Compound & Space group & Functional & Remark & Total spin moment per formula unit [μB] \\
\hline
Bi2BrCl & Cm & optB86b-vdW & - & 0.00 \\
ZnRhF6 & P3 & GGA-PBEsol & another spin order may be lower & 1.00 \\
Ag3Mg2F7 & I4/mmm & r2SCAN meta-GGA & - & 0.00 \\
Ni3O4 & Cmmm & r²SCAN+U & - & 0.00 \\
WCrB4 & P6/mmm & r2SCAN meta-GGA & - & 0.00 \\
BiNbReO6 & Pna21 & HSE06 hybrid DFT & - & 0.00 \\
Cs2CuNiO4 & P42/m & r²SCAN+U & - & 3.00 \\
Fe3VO4(OH)4 & Cm & r²SCAN+U & - & 0.00 \\